Calculated properties

| crystal | symmetry | theory | bulk modulus K [GPa] |
|---|---|---|---|
| Sr2Pd2Sn | Fdd2 | r2SCAN | 53 |